{"compound": "Ba2FeRuO6", "space_group": "I4/mmm", "method": "r²SCAN+U", "unit-cell volume (40 atoms) [Å³]": 518.4}
{"compound": "Sc3O2Se2", "space_group": "C2/m", "method": "DFT-r2SCAN", "unit-cell volume (Z = 2) [Å³]": 239.4}